Computed values

r2SCAN run on PtMg2Sc (space group F-43m) finished: states at the Fermi level per eV per atom of its element (Sc 3d) = 1.58, states at the Fermi level per eV per atom of its element (Pt 5d) = 0.15
r2SCAN run on Ga3PtSc2 (space group Fmmm) finished: states at the Fermi level per eV per atom of its element (Sc 3d) = 0.76, states at the Fermi level per eV per atom of its element (Pt 5d) = 0.23, states at the Fermi level per eV per atom of its element (Ga 4s) = 0.011, states at the Fermi level per eV per atom of its element (Ga 4p) = 0.25
r2SCAN run on LaRh6Ga12 (space group R-3m) finished: states at the Fermi level per eV per atom of its element (La 5d) = 0.35, states at the Fermi level per eV per atom of its element (La 4f) = 0.13, states at the Fermi level per eV per atom of its element (Rh 4d) = 0.25, states at the Fermi level per eV per atom of its element (Ga 4s) = 0.035, states at the Fermi level per eV per atom of its element (Ga 4p) = 0.19
r2SCAN run on Pt5Pd2Ni2 (space group C2/m) finished: states at the Fermi level per eV per atom of its element (Ni 3d) = 0.81, states at the Fermi level per eV per atom of its element (Pd 4d) = 0.73, states at the Fermi level per eV per atom of its element (Pt 5d) = 0.83
r2SCAN run on Ba2MgAgAu (space group P4/nmm) finished: states at the Fermi level per eV per atom of its element (Ba 5d) = 0.89, states at the Fermi level per eV per atom of its element (Ag 4d) = 0.029, states at the Fermi level per eV per atom of its element (Au 5d) = 0.022
r2SCAN run on Rb5Au2I (space group I4/mcm) finished: states at the Fermi level per eV per atom of its element (Au 5d) = 0.016, states at the Fermi level per eV per atom of its element (I 5p) = 0.13
r2SCAN run on Ag4SnF10 (space group I4/m) finished: states at the Fermi level per eV per atom of its element (Ag 4d) = 0.99, states at the Fermi level per eV per atom of its element (Sn 5s) = 0.011, states at the Fermi level per eV per atom of its element (Sn 5p) = 0.007, states at the Fermi level per eV per atom of its element (F 2p) = 0.17
r2SCAN run on AlNiSc4 (space group F-43m) finished: states at the Fermi level per eV per atom of its element (Sc 3d) = 0.83, states at the Fermi level per eV per atom of its element (Ni 3d) = 0.27, states at the Fermi level per eV per atom of its element (Al 3p) = 0.24
r2SCAN run on W2YSi2C (space group P4/mmm) finished: states at the Fermi level per eV per atom of its element (Y 4d) = 0.32, states at the Fermi level per eV per atom of its element (W 5d) = 0.62, states at the Fermi level per eV per atom of its element (Si 3p) = 0.16, states at the Fermi level per eV per atom of its element (C 2p) = 0.17
r2SCAN run on GaAuSc (space group P-62m) finished: states at the Fermi level per eV per atom of its element (Sc 3d) = 0.35, states at the Fermi level per eV per atom of its element (Au 5d) = 0.047, states at the Fermi level per eV per atom of its element (Ga 4s) = 0.022, states at the Fermi level per eV per atom of its element (Ga 4p) = 0.14
r2SCAN run on Au4SrBa3 (space group Im-3m) finished: states at the Fermi level per eV per atom of its element (Ba 5d) = 0.99, states at the Fermi level per eV per atom of its element (Sr 4d) = 0.92, states at the Fermi level per eV per atom of its element (Au 5d) = 0.053
r2SCAN run on Nb4Ta4Ti (space group I4/mmm) finished: states at the Fermi level per eV per atom of its element (Ti 3d) = 1.42, states at the Fermi level per eV per atom of its element (Ta 5d) = 1.12, states at the Fermi level per eV per atom of its element (Nb 4d) = 1.05